DFT results

orthorhombic Ga5P4Sb (No. 44) by r²SCANh -> computed band gap 1.5 eV
orthorhombic Ba2SmInTe5 (No. 36) by B3LYP (remark: 4f levels left out) -> computed band gap 1.8 eV
rhombohedral NaTl4Np3S8 (No. 166) by HSE06 -> computed band gap 0.0 eV
tetragonal SrMg3GeN4 (No. 88) by HSE06 -> computed band gap 3.4 eV
orthorhombic Rb2Rh3S4 (No. 69) by r²SCAN -> computed band gap 0.2 eV
rhombohedral RbIBr2 (No. 166), in the CsIBr2 lattice by PBEsol+D4 -> computed band gap 1.7 eV
NaTlNiCl6 (P-31c) by HSE06 -> computed band gap 3.5 eV
tetragonal AgAlO2 (No. 122) by B1WC -> computed band gap 2.1 eV; vs expt.: AgAlO2 (β, cristobalite type): band gap 2.83 eV